## HZO (Pc, no. 7), Si_Hf-Va_Hf complex, chemically ordered alloy
HSE06 results
remark: Si_Hf–v_Hf(-4) may not be converged; v_Hf can rearrange into a lower defect
E_bind (Fermi energy at mid-gap, positive = bound): 1.31 eV

## wurtzite aluminum nitride, S_N-Zr_Al complex
r²SCAN results
E_bind ((S_N-Zr_Al)²⁺ formed from S_N⁺ + Zr_Al⁺, positive = bound): -0.76 eV
E_bind ((S_N-Zr_Al)⁺ formed from S_N⁺ + Zr_Al⁰, positive = bound): 0.38 eV
E_bind ((S_N-Zr_Al)⁰ formed from S_N⁺ + Zr_Al⁻, positive = bound): 1.23 eV
E_bind ((S_N-Zr_Al)⁻ formed from S_N⁰ + Zr_Al⁻, positive = bound): 0.94 eV

## 4H-silicon carbide, O_C-Ti_Si complex
HSE06 results
E_bind (Fermi energy at the valence band edge, positive = bound): 0.89 eV
E_bind (Fermi energy at mid-gap, positive = bound): 0.89 eV
E_bind (Fermi energy at the conduction band edge, positive = bound): 1.89 eV
E_bind (neutral defects, positive = bound): 1.49 eV

## corundum (aluminum oxide), Mg_Al-Va_O complex
r²SCAN results
E_bind ((Mg_Al-Va_O)⁺ formed from Mg_Al⁻ + Va_O²⁺, positive = bound): 1.25 eV
E_bind ((Mg_Al-Va_O)⁰ formed from Mg_Al⁻ + Va_O⁺, positive = bound): 0.80 eV
E_bind ((Mg_Al-Va_O)⁻ formed from Mg_Al⁻ + Va_O⁰, positive = bound): 0.19 eV

## diamond cubic silicon (Fd-3m, no. 227), Ge_Si-Ge_Si complex
HSE06 results
E_bind (Fermi energy at the valence band edge, positive = bound): 0.00 eV
E_bind (Fermi energy at mid-gap, positive = bound): 0.00 eV
E_bind (Fermi energy at the conduction band edge, positive = bound): 0.00 eV
E_bind (neutral defects, positive = bound): 0.00 eV

## monoclinic hafnia, Sn_Hf-Sn_Hf complex
PBE0 results
remark: some electrons of Sn_Hf–Sn_Hf(-4) may be the host's own; the host may rearrange around Sn_Hf–Sn_Hf(-4)
E_bind ((Sn_Hf-Sn_Hf)⁴⁻ formed from Sn_Hf²⁻ + Sn_Hf²⁻, positive = bound): -0.52 eV

## monoclinic zirconium dioxide, La_Zr-Nb_Zr complex
PBE0 results
remark: the host may rearrange around La_Zr–Nb_Zr(+2); the host may rearrange around La_Zr(+1)
E_bind ((La_Zr-Nb_Zr)²⁺ formed from La_Zr⁺ + Nb_Zr⁺, positive = bound): 0.14 eV

## α-quartz SiO2 (P3221), As on Si's site next to Zr on Si's site
r²SCAN results
remark: the host may rearrange around As_Si–Zr_Si(-1)
E_bind ((As_Si-Zr_Si)⁻ formed from As_Si⁻ + Zr_Si⁰, positive = bound): 1.02 eV

## β-Ga2O3 (C2/m), In on Ga's site next to interstitial O
HSE06 results
E_bind ((In_Ga-O_i)⁺ formed from In_Ga⁰ + O_i⁺, positive = bound): -0.10 eV
E_bind ((In_Ga-O_i)⁰ formed from In_Ga⁰ + O_i⁰, positive = bound): -0.10 eV
E_bind ((In_Ga-O_i)²⁻ formed from In_Ga⁰ + O_i²⁻, positive = bound): 0.34 eV

## wurtzite zinc oxide (P6_3mc, no. 186), In_Zn-Va_O complex
HSE06 results
E_bind ((In_Zn-Va_O)³⁺ formed from In_Zn⁺ + Va_O²⁺, positive = bound): -1.29 eV
E_bind ((In_Zn-Va_O)⁺ formed from In_Zn⁺ + Va_O⁰, positive = bound): 0.57 eV

## zinc-blende SiGe (F-43m), vacancy of Ge next to interstitial H, an ordered alloy
HSE06 results
remark: v_Ge–H_i(0) can rearrange into a lower defect; v_Ge(-1) can rearrange into a lower defect
E_bind ((Va_Ge-H_i)⁰ formed from Va_Ge⁻ + H_i⁺, positive = bound): 2.29 eV